DFT results

According to DFT-r2SCAN, Ga2Ti5P2 in Cmce has a spectral reflectance R(λ) at 450 nm of 48 %, a spectral reflectance R(λ) at 550 nm of 50 %, a spectral reflectance R(λ) at 633 nm of 52 % and a spectral reflectance R(λ) at 650 nm of 52 %. At the r²SCAN+rVV10 shifted to the HSE06 gap level, BiTlLiRb in R3m shows a refractive index for 589 nm light polarised normal to the c axis of 4.15 and a real part of the refractive index for E ∥ c at 589 nm of 3.27. According to MACE-MPA-0 (machine-learned potential), MnCo2Al in Fm-3m (-0.8% biaxial strain in the (110) plane) has an E(ε) − E(0) of 1.881 meV atom⁻¹ and a mean in-plane normal stress in the tension-positive convention of -3.276 GPa. According to DFT-HSE06, a neutral Pb vacancy in Cs2MgPb in Cmcm (32-atom cell) (remark: doubtful: a hybrid seldom loses a moment, so this one has probably kept a false state from its start) has a total spin moment m_s of the cell of 0.000 Bohr magnetons and a maximum atom-resolved spin moment of 0.000 Bohr magnetons. According to DFT-r2SCAN, ZnPt5Ni2 in Pbam has a Ni-site μ_spin magnitude (incl. SOC) of 0.90 Bohr magnetons, a Pt-site μ_spin magnitude (incl. SOC) of 0.20 Bohr magnetons and a total spin magnetic moment with spin-orbit coupling of 2.65 μB per formula unit. At the isotropic Eliashberg theory in r²SCAN level, InSr2 in Pnma (spin-orbit: if heavy) shows an isotropic Eliashberg T_c of 0.1 K. At the DFT-r2SCAN level, Pt6NbMg in P4/mmm shows a Nb 4d partial density of states at the Fermi level per eV per Nb atom of 0.27 and a Pt 5d partial density of states at the Fermi level per eV per Pt atom of 0.54. According to rVV10, CuC2NH2Br in P-1 (under biaxial strain of -1.2% in the (010) plane) has a lowest zone-center optical phonon frequency (negative if imaginary) of 36.75 cm^-1. At the DFT-r2SCAN level, RhGdTe in F-43m shows a computed minimum direct band gap of 0.65 eV. According to DFT-r2SCAN, a (100)-oriented surface of ZnY2Te4 in Pnma has a specific surface energy of 0.5 J m-2. At the PBEsol with spin–orbit coupling level, yuanjiangite (SnAu) shows a Drude plasma energy of 7.0 eV, a r.m.s. band velocity at the Fermi level of 1.12 ×10⁶ m/s, a N(E_F) for both spins of 0.34 per eV per atom, a total e–ph coupling constant of 0.49, a transport electron-phonon coupling constant of 0.51 and a phonon energy at which the cumulative transport electron-phonon coupling reaches half its total of 5.9 meV. According to r²SCAN+U, NpMg3Rb2F12 in R-3m has a local magnetic moment on Np of 2.64 Bohr magnetons. At the DFT-r2SCAN level, TiNp2K3S6 in C2/m shows an E_above_hull of 39 meV atom⁻¹, a cohesive energy of 4.63 eV per atom, a density ρ of 4.51 g cm⁻³ and a spin-orbit-corrected formation energy per atom of -1.796 eV per atom. At the DFT-r2SCAN level, PbRu2Ce6 in C2/m shows a current spin polarization of -9 %. At the DFT-HSE06 level, B20-type MnGe (under biaxial strain of +2% in the (111) plane) shows a net magnetic moment μ of 1.4 μB per atom. Experimentally, unstrained MnGe (B20, P213) has a saturation moment per atom of 0.95 μB (in a saturating field, 5 K, approximate; field-induced technical saturation above about 13 T, helimagnet, magnetization curves). At the DFT-r2SCAN level, the 193Ir Mössbauer resonance in Ir3Ni5 in Cmmm shows an average Mössbauer isomer shift (IS) referenced to iridium metal of 0.77 mm/s. According to DFT-r2SCAN, ZnHgS2 in P3m1 has an electron effective mass of 0.12 m0. At the DFT-r2SCAN level, IrEu4 in I4_1/amd shows a Eu-site μ_spin magnitude (incl. SOC) of 6.78 Bohr magnetons, an Ir-site μ_spin magnitude (incl. SOC) of 0.27 Bohr magnetons and a total spin magnetic moment with spin-orbit coupling of 29.14 μB per formula unit. According to DFT-r2SCAN, Cu6Pd6Y in Immm has a density of states at the Fermi level of 0.32 per eV per atom. At the DFT-HSE06 level, Sn3Pb5O12 in P1 shows a computed E_gap of 1.7 eV. At the DFT-r2SCAN level, the (110) surface of β1-NiZn in P4/mmm (no spin) shows a specific surface energy of 1.9 J m-2. According to DFT-r2SCAN, Ga3Pt4HfCa2 in P-4m2 has an electronic density of states N(E_F) with SO coupling of 0.49 per eV per atom. According to PET-OMat-S (machine-learned potential), CdFe6Si in R-3m has a bulk modulus K of 51 GPa. At the DFT-r2SCAN level, In5PtPd4 in P4/mmm shows a CIELAB lightness L* of 73, a CIELAB red-green coordinate a* of -1, a CIELAB b* of 3 and a chroma in the CIE L*a*b* colour space of 3. At the r²SCAN+rVV10 level, amorphous In0.62Zn0.2Sn0.18O1.49 (remark: a learned potential made the glass) shows a density ρ of 6.615 g cm⁻³, a Young's modulus of 102.941 GPa, an average coordination number of the cations of 5.356, a bond length averaged over all bonds of 2.112 angstrom and a formation energy relative to the pure elements of -1.736 eV per atom. According to r²SCAN+SOC, SrGeF6 in Fm-3m has a ΔE_f of -3.3 eV per atom. According to TPSS, KH2PO3S in Cm (remark: doubtful: it includes the strain energy of another functional's geometry) has a ΔE_f of -1.5 eV per atom. At the r²SCAN+rVV10 level, AlBeAgSe3 in P2_1 shows a density ρ of 4.87 g cm⁻³, a ΔE vs. competing phases of 29 meV atom⁻¹ and a cohesive energy of 3.91 eV per atom. According to r²SCAN+U, YTiP2O8 in C2 has a m_e* (⊥ bc) of 8.1 m0 and a m_e* along b of 12 m0. According to r²SCAN+U, SnCeNaCl6 in P-31c has an E_above_hull of 58 meV atom⁻¹ and a density ρ of 3.09 g cm⁻³. At the PET-OMat-S (machine-learned potential) level, Ir7Ti in Fm-3m (under biaxial strain of -1% in the (001) plane) (remark: without LO-TO splitting) shows a highest Γ-point phonon frequency of 212 cm^-1. According to DFT-HSE06, the Ba_i defect in low-BaSi2O5 (remark: further charges may be stable) has a transition level ε(2+/+) measured from the VBM of 5.83 eV and a transition level ε(2+/+) measured down from the CBM of 0.78 eV.